DFT results

lithium orthogermanate (Li4GeO4) (Cmcm), Fe dopant on a Li site (Fe_Li), site 8g at 0.15 0.27 0.25
functional: r2SCAN with HSE06 band edges
(2-/-) thermodynamic transition level above the valence band edge: 5.94 eV